Calculated properties

| formula | space group | system | functional | result |
|---|---|---|---|---|
| hexagonal CaTa4O11(10-12) covered by cubic HfRu(100) | - | - | r²SCAN+rVV10 | shortest interatomic distance across the interface 2.04 angstrom; interfacial dipole 0.991 eV |
| Ga8SbAs7 | F-43m | neutral As vacancy, site 24g at 0.0 0.25 0.25, As-rich | r2SCAN meta-GGA | formation enthalpy 3.37 eV |
| intermetallic ScZrPdAu | Pmm2 | - | r2SCAN meta-GGA | main component Vzz of the EFG tensor at Sc -0.26 ×10²¹ V/m²; (Vxx − Vyy)/Vzz at the Sc site 0.74; magnitude of CQ(Sc) 1.38 MHz; highest ν_NQR(Sc) 0.278 MHz; main component Vzz of the EFG tensor at Zr -1.10 ×10²¹ V/m²; (Vxx − Vyy)/Vzz at the Zr site 0.73 |
| Cs6Rb2Au2O (cesium rubidium gold oxide) | C2/m | - | r2SCAN meta-GGA | main component Vzz of the EFG tensor at Rb 2.40 ×10²¹ V/m²; (Vxx − Vyy)/Vzz at the Rb site 0.01; magnitude of CQ(Rb) 7.76 MHz; highest ν_NQR(Rb) 3.88 MHz; main component Vzz of the EFG tensor at O -0.21 ×10²¹ V/m²; (Vxx − Vyy)/Vzz at the O site 0.43 |
| HfFe2Al5 | I4/mmm | - | r2SCAN meta-GGA | interband ε2 averaged over 800–2500 nm 36 |
| orthorhombic Ca2Sn(100) with a tetragonal Ag2BaGeS4(001) overlayer | - | - | r²SCAN+rVV10 with HSE06 band edges | valence band offset Ev(film) − Ev(substrate) -1.78 eV; conduction band offset Ec(film) − Ec(substrate) -0.53 eV |
| Li4Tl3Pb | I4/mmm | - | r2SCAN meta-GGA | density of electronic states at εF 0.30 per eV per atom |
| Ir2B3 | P63/mmc | (0001) surface, ending in half a plane of B over Ir | r2SCAN meta-GGA | electron work function 5.58 eV |
| intermetallic Mg4Ni3Cu | P4/mmm | - | r2SCAN meta-GGA | density of electronic states at εF 0.42 per eV per atom |
| Ba2YMoO6 (barium yttrium molybdenum oxide) | P-1 | - | r²SCAN+U | Mo–O nearest-neighbor distance 1.91 angstrom; Y–O nearest-neighbor distance 2.23 angstrom; Ba–O nearest-neighbor distance 2.84 angstrom |
| intermetallic Zr6Pt7Al16 (1 1 0) surface | Fm-3m | outermost layer Zr2Pt3Al8, subsurface 2 Al | r2SCAN meta-GGA | electron work function 4.35 eV |
| SrAmTiO4 (strontium americium titanium oxide) | I4mm | - | r²SCAN+U | maximum sphere-projected spin moment 5.99 Bohr magnetons |